compound  space group  case  method  remark  result  expt.
Y3MgPd2CuAl2  Amm2  -  r2SCAN  -  stiffness matrix element C44 34.1 GPa; stiffness matrix element C55 51.0 GPa; stiffness matrix element C66 53.2 GPa  -
rhombohedral RbYO2  R-3m, no. 166  fixed RbLaO2 cell  HSE06@PBE  -  calculated E_g 4.57 eV  -
orthorhombic CsIOF4  Pnma, no. 62  mobile holes (h⁺)  r2SCAN + spin-orbit coupling  The holes are so heavy that they may hop rather than move in bands, which the calculation assumes  300 K Seebeck coefficient when doped to 1e+18 carriers per cubic centimeter 782 μV K⁻¹; 300 K Seebeck coefficient when doped to 1e+19 carriers per cubic centimeter 584 μV K⁻¹; 300 K Seebeck coefficient when doped to 1e+20 carriers per cubic centimeter 386 μV K⁻¹; 300 K Seebeck coefficient when doped to 1e+21 carriers per cubic centimeter 188 μV K⁻¹  -
CaW2O6  C2/m  at 600 K  r2SCAN+U  -  size of cubic forces relative to harmonic forces in per cent for classical thermal motion 21; percent 4-phonon contribution to τ⁻¹ of heat-carrying phonons 9; tunnelling contribution as a percentage of thermal conductivity 13  -
cubic LiMgPdSb  F-43m, no. 216  -  r2SCAN  -  shear modulus 23.5 GPa; Young modulus 64.2 GPa; negative ratio of transverse to axial strain 0.37; ρ 6.27 g/cm³; inverse volume compressibility 79.4 GPa; universal anisotropy factor A_U 15  -
KF  Fm-3m  -  rev-vdW-DF2  -  shear modulus (isotropic average) 18.4 GPa; polycrystalline Young's modulus E 46.6 GPa; isotropic Poisson's ratio 0.265; elastic tensor component C11 73.6 GPa; elastic tensor component C12 12.7 GPa; elastic tensor component C13 12.7 GPa  shear modulus = 16 GPa, Young's modulus = 41 GPa, Poisson's ratio = 0.28, C11 = 65.6 GPa (NaCl type, single crystal, 298 K), C12 = 15.2 GPa (cubic, single crystal, 295 K)
trigonal GaSc2Al3N6  P3m1, no. 156  -  r2SCAN  -  Θ_D (elastic) 930.9 K  -
hexagonal La6PtTe2  P-62m, no. 189  -  r2SCAN+rVV10  -  hull distance 19 meV/atom; atomisation energy per atom 5.16 eV per atom; ρ 7.68 g/cm³; formation enthalpy with spin-orbit coupling -1.098 eV per atom  -
tetragonal Ga2AsP(001) [zincblende (100)] on a zinc-blende beryllium telluride (100) substrate, lattice match 2  -  -  HSE06  not checked against measurements  E_v(Ga2AsP) - E_v(BeTe) -0.34 eV; E_c(Ga2AsP) - E_c(BeTe) -0.96 eV  -
monoclinic Na2Pd(NO3)4 (100)  P2_1/c, no. 14  outermost layer O, subsurface O and N  r2SCAN  -  perpendicular relaxation of the outermost oxygen atoms away from the slab's central plane 0.02 Å  -
triclinic La4Se3O7  P-1, no. 2  -  a learned potential, on a structure that the potential relaxed and DFT didn't  -  equilibrium volume V_0 from ML force field relaxation only (no DFT relaxation) 18.06 A^3/atom; ΔE_f with both energy and relaxation from an ML potential instead of DFT -2.830 eV per atom; machine-learned force field energy above the hull of competing phases (MLFF-optimised geometry, not optimised by DFT) 43 meV/atom  -
orthorhombic YAlO3 (010)  Cmcm, no. 63  outermost layer 2 Al, subsurface 2 O  r2SCAN  -  surface energy γ 1.11 J/m2  -
trigonal K3ScU2O9  P-3m1, no. 164  -  r2SCAN shifted to the HSE06 gap + spin-orbit coupling  -  ordinary index n_o at 589 nm (E ⊥ c) 2.09; refractive index along the c axis at 589 nm 2.11  -
clinopyroxene CaZnGe2O6  C2/c  Zn vacancy, in the growth that favours it most  r2SCAN with HSE06 band edges  -  E_form at the VBM (q = +2) 2.75 eV; E_form at the VBM (q = +1) 3.77 eV; E_form at the VBM (q = -1) 6.20 eV; E_form at the VBM (q = -2) 7.87 eV  -
tetragonal Pt2VO6  I4/m, no. 87  -  r2SCAN+U  -  E_f -1.26 eV per atom  -
orthorhombic ScNiIrZn  Pmmm, no. 47  -  r2SCAN  -  stiffness matrix element C44 101 GPa; stiffness matrix element C55 93.1 GPa; stiffness matrix element C66 79.9 GPa  -
Y2NiPtGa4  Amm2  -  r2SCAN  -  stiffness matrix element C44 48.2 GPa; stiffness matrix element C55 62.9 GPa; stiffness matrix element C66 94.8 GPa  -
rhombohedral Hf4Mo  R-3m, no. 166  fixed Ta4Mo cell  HSE06  -  near-Fermi-level density of states (DOS, window half-width ≈ 0.2 eV) 0.547 states/eV per atom; G_Hill 80.17 GPa; Hill-averaged Young's modulus 214.6 GPa; elastic tensor component C11 315.9 GPa; elastic tensor component C12 159.4 GPa; elastic tensor component C13 161.9 GPa  -
tetragonal BiCuOSe  P4/nmm, no. 129  Bi(Cu) defect, growth conditions giving the lowest defect formation energy  r2SCAN with HSE06 band edges  further charges may be stable  E_form at the VBM (q = +2) 1.07 eV; E_form at the VBM (q = +1) 2.20 eV; E_form at the VBM (q = 0) 3.33 eV  -
monoclinic Li3Ba2NbN4 (001)  C2/c, no. 15  outermost layer Li, subsurface BaN, from the bulk band edges  HSE06  -  surface EA 0.01 eV  -
Pm-3m NbO(110) on I4/mmm Bi2O2Se(103)  -  -  r2SCAN+rVV10  this method failed a lab check: work of separation  work of separation 1.84 J/m2  -
monoclinic C10H12N2O5  P2_1, no. 4  -  r2SCAN+rVV10  -  hull distance 202 meV/atom; atomisation energy per atom 4.86 eV per atom; ρ 1.71 g/cm³  -
RbCuMgTe2  Cmme  -  r2SCAN+rVV10 shifted to the HSE06 gap  -  static index of refraction (electronic only) 2.27; optical dielectric constant 5.14; 589 nm refractive index 2.41; long-wavelength birefringence 0.050; birefringence at 589 nm 0.044; ν_d 12  -
monoclinic Sr3Si8P14  P2_1/c, no. 14  -  r2SCAN  -  n(Si 3p) per atom summed over filled states 2.5; n(P 3p) per atom summed over filled states 3.8; phosphorus 3p band centre (filled states only, valence band top at zero) -3.27 eV  -